Simulation summary

[r²SCAN] NiAuSe2 (P63/mmc): largest spin moment within a sphere = 0.80 μB, mean spin splitting in the top 1 eV of filled states = 0.010 eV, mean spin splitting in the bottom 1 eV of empty states = 0.008 eV, largest spin polarisation of a current = 0.0 %, best other order less best altermagnet = 3.1 meV per magnetic atom
[r²SCAN] rhombohedral silver zinc fluoride (Ag7ZnF12) (R-3): log moment slope with log volume = 0.07, hydrostatic bulk modulus = 22.2 GPa